DFT-PBEsol run on BiInS3 (space group P21/m) finished: unit cell volume = 250.3 Å³, number of atoms in the cell = 10
DFT-PBE run on HfMg (space group P-6m2) finished: unit-cell volume = 43.80 Å³, number of atoms in the cell = 2
DFT-r2SCAN run on Zr₂Pd₉Sn (space group P4/mmm, no. 123) finished: cell volume (12 atoms) = 191.9 Å³
PET-OMat-S (machine-learned potential) run on perovskite LiNiH₃ finished: volume of the unit cell (Z = 1) = 33.85 Å³, volume per atom = 6.770 Å³
DFT-r2SCAN run on Zr₂NbC₃ (space group Immm, no. 71) finished: cell volume = 148.7 Å³, number of atoms in the cell = 12, volume per atom = 12.39 Å³
DFT-PBE run on nickel finished: unit-cell volume (4 atoms) = 43.57 Å³
DFT-r2SCAN run on Y₃ZnN (space group Pm3̄m, no. 221) finished: conventional cell volume = 108.2 Å³, number of formula units Z = 1
HSE12 run on Pd₆CuAl₂ (space group Fmmm, no. 69) finished: volume of the conventional unit cell (36 atoms) = 509.4 Å³
PET-OMAD-S (machine-learned potential) run on BaSr₂Sb₂ (space group P3̄m1, no. 164) finished: volume of the conventional unit cell (5 atoms) = 195.3 Å³
DFT-PBEsol run on magnesium titanate (space group P4mm, no. 99) finished: unit-cell volume = 61.12 Å³, number of formula units Z = 1
rSCAN run on PbSn₄Te₅ (space group I4/mmm, no. 139) finished: cell volume V = 658.1 Å³, number of formula units Z = 2
DFT-HSE06 run on RbPdF3 (space group Pm-3m) finished: unit cell volume = 81.05 Å³, number of atoms in the cell = 5
DFT-PBEsol run on T′-lanthanum cuprate (space group I4/mmm, no. 139) finished: conventional cell volume = 196.0 Å³, number of atoms in the cell = 14
r2SCAN+U run on AuHfTiO₅ (space group Cmm2, no. 35) finished: volume of the conventional unit cell (64 atoms) = 821.1 Å³, volume per atom = 12.83 Å³
SevenNet-l3i5+D3(BJ) (machine-learned potential) run on Ga4Se3S (space group P3m1) finished: volume of the unit cell = 190.8 Å³, number of formula units Z = 1, volume per atom = 23.86 Å³
r2SCAN+rVV10 run on Bi₃IrSi₄Te₁₂ (space group R3, no. 146) finished: unit-cell volume (hexagonal axes, 60 atoms) = 1903 Å³, volume per atom = 31.72 Å³